Simulation summary

Within PET-OMAD-S+D3(BJ) (machine-learned potential), Ga2AlS3 in Cm is found to have a volume of the conventional unit cell (Z = 4) of 484.5 Å³ and a volume per atom of 20.19 Å³.
Ba2ZnWO6 in Fm-3m was studied in PET-OMAD-S (machine-learned potential), where its volume of the conventional unit cell equals 530.9 Å³ and its number of formula units Z equals 4.
Hf2SrCaO6 in Amm2 was studied in r2SCAN, where its volume of the conventional unit cell equals 266.1 Å³ and its number of formula units Z equals 2.
Within MACE-MPA-0 (machine-learned potential), AlB2-type chromium diboride in P6/mmm is found to have a volume of the conventional unit cell of 22.56 Å³ and a number of formula units Z of 1.
PbZrO3 in P4mm was studied in r2SCAN, where its volume of the conventional unit cell (5 atoms) equals 73.21 Å³ and its volume per atom equals 14.64 Å³.
Within PBEsol, MgHf3O4 in Pm-3m is found to have a volume of the conventional unit cell of 91.25 Å³, a number of atoms in the cell of 8 and a volume per atom of 11.41 Å³.
Within PBEsol, InZnPd2Pt4Mg8 in P2/m is found to have a volume of the conventional unit cell (Z = 1) of 258.9 Å³.
MoFe3 in P63/mmc was studied in EAM (force field), where its volume of the conventional unit cell equals 100.5 Å³, its number of atoms in the cell equals 8 and its volume per atom equals 12.56 Å³.
Within LDA, ordered Zr0.5Ti0.5Si2 in Pmmn is found to have a volume of the conventional unit cell of 178.9 Å³, a number of atoms in the cell of 12 and a volume per atom of 14.91 Å³.
Al2Lu in P6/mmm was studied in r2SCAN, where its volume of the conventional unit cell (3 atoms) equals 58.40 Å³.
Within LDA, KI3 (potassium triiodide) in I4/mmm (remark: doubtful: it relaxed to a cell whose proportions differ from the given one's by over 8%) is found to have a volume of the conventional unit cell (8 atoms) of 300.3 Å³.
ordered Mg0.25Cd0.75 in I4/mmm was studied in HSE06, where its volume of the conventional unit cell (8 atoms) equals 174.7 Å³.
KRb3Ag4Se4 in I4mm was studied in MACE-MPA-0 (machine-learned potential), where its volume of the conventional unit cell (24 atoms) equals 685.9 Å³.
Cr5B2Si in I4/mcm was studied in PBEsol, where its volume of the conventional unit cell (32 atoms) equals 314.4 Å³ and its volume per atom equals 9.825 Å³.
Cr2InNaO8 in C2/m was studied in r2SCAN, where its volume of the conventional unit cell equals 343.0 Å³, its number of formula units Z equals 2 and its volume per atom equals 14.29 Å³.
Within HSE06, Al4In2As3Sb3 in P3m1 is found to have a volume of the conventional unit cell of 334.7 Å³ and a number of formula units Z of 1.
InCs2Br2Cl3 in Fmm2 was studied in r2SCAN, where its volume of the conventional unit cell equals 1238 Å³, its number of formula units Z equals 4 and its volume per atom equals 38.68 Å³.
AlNbO4 (aluminum niobate) in C2/c was studied in PET-OMat-S (machine-learned potential), where its volume of the conventional unit cell (24 atoms) equals 240.4 Å³ and its volume per atom equals 10.02 Å³.
Fe6IrRh2Au3 in C2/m was studied in r2SCAN, where its volume of the conventional unit cell (24 atoms) equals 338.6 Å³.
WVC in Pmn21 was studied in PET-OMat-S (machine-learned potential), where its volume of the conventional unit cell (6 atoms) equals 70.65 Å³.
NbHfC in P3m1 was studied in r2SCAN, where its volume of the conventional unit cell (Z = 1) equals 45.27 Å³.
Within PBE, AlGa5Sb6 in P3m1 is found to have a volume of the conventional unit cell of 361.5 Å³ and a number of atoms in the cell of 12.
Within SevenNet-0 (machine-learned potential), Mn2NF2Cl in Pmmm (remark: not the ground state) is found to have a volume of the conventional unit cell of 83.34 Å³ and a number of atoms in the cell of 6.
Within r2SCAN, AlAg2La8 in C2/m is found to have a volume of the conventional unit cell of 704.3 Å³, a number of formula units Z of 2 and a volume per atom of 32.01 Å³.
NdCsTe2 in R-3m was studied in PBEsol (remark: not the ground state), where its volume of the conventional unit cell (hexagonal axes, 12 atoms) equals 480.7 Å³.
Within PET-OMat-S (machine-learned potential), Cr3RuAs4 in P2/m is found to have a volume of the conventional unit cell of 129.8 Å³ and a number of atoms in the cell of 8.
Within PBEsol, rock-salt GaN in Fm-3m is found to have a volume of the conventional unit cell (8 atoms) of 75.30 Å³ and a volume per atom of 9.413 Å³.
CoCu2GeTe4 in I-42m was studied in r2SCAN (remark: not the ground state), where its volume of the conventional unit cell (16 atoms) equals 424.1 Å³.
Within PBEsol, Al2CoW in P4/mmm is found to have a volume of the conventional unit cell of 52.68 Å³, a number of atoms in the cell of 4 and a volume per atom of 13.17 Å³.
cubic aluminum nitride in F-43m was studied in r2SCAN, where its volume of the conventional unit cell equals 83.29 Å³, its number of formula units Z equals 4 and its volume per atom equals 10.41 Å³.
Within r2SCAN, L10 CdPd is found to have a volume of the conventional unit cell (2 atoms) of 33.84 Å³.
Cu2NiLa in R3m was studied in HSEsol, where its volume of the conventional unit cell (hexagonal axes) equals 211.0 Å³ and its number of formula units Z equals 3.